First-principles data

Q: What does MACE-MPA-0 (machine-learned potential) give for Sr3PdAs4 in Immm?
A: The lowest optical phonon at the zone centre (negative if imaginary) is 56.69 cm⁻¹.

Q: What does hybrid DFT (HSE06) give for Rb2CdF6 in Fm-3m (remark: doubtful: the run may have ended in a false, metastable or unconverged electronic or spin state)?
A: The lowest optical phonon at the zone centre (negative if imaginary) is -273.8 cm⁻¹.